{"formula": "BiV3O9", "sg": "C222_1, No. 20", "case": "negative charge carriers (e⁻)", "xc": "r2SCAN+SOC", "remark": "The electrons are so heavy that they may hop rather than move in bands, which the calculation assumes", "Seebeck coefficient at 300 K (doping 1e+18 per cm³) [μV/K]": -715, "Seebeck coefficient at 300 K (doping 1e+19 per cm³) [μV/K]": -517, "Seebeck coefficient at 300 K (doping 1e+20 per cm³) [μV/K]": -319, "Seebeck coefficient at 300 K (doping 1e+21 per cm³) [μV/K]": -121}
{"formula": "Cu2ZnGeTe4", "sg": "I-42m, No. 121", "case": "free holes", "xc": "r2SCAN+SOC", "remark": "The undoped crystal's own electrons and holes change the coefficient by 10 μV/K or more up to 10²⁰ per cm³ at 300 K, up to 10²⁰ at 600 K and up to 10²⁰ at 900 K, and the second set's often at heavier doping and lower temperature too. Those values, of which some even have their sign reversed, hang on the overlap, and on giving electrons and holes the same relaxation time. r2SCAN can close a real gap. HSE06 gives these bands a gap of 0.22 eV", "highest power factor over relaxation time (300 K) [×10¹⁰ W/(m K² s)]": 5.3, "highest power factor over relaxation time (600 K) [×10¹⁰ W/(m K² s)]": 20, "highest power factor over relaxation time (900 K) [×10¹⁰ W/(m K² s)]": 39}
{"formula": "CdGaBrCl4", "sg": "C2/m, No. 12", "xc": "r2SCAN+rVV10", "energy above hull [meV/atom]": 94, "cohesive energy [eV/atom]": 2.82, "density [g/cm³]": 2.83}
{"formula": "Nb2FeSi3", "sg": "P6_3/mmc, No. 194", "case": "57Fe Mössbauer parameters", "xc": "r2SCAN meta-GGA", "isomer shift against α-iron (Fe) [mm/s]": 0.15, "quadrupole splitting (Fe) [mm/s]": -0.70, "field gradient Vzz (Fe) [×10²¹ V/m²]": -4.20, "field gradient's asymmetry (Fe)": 0.00}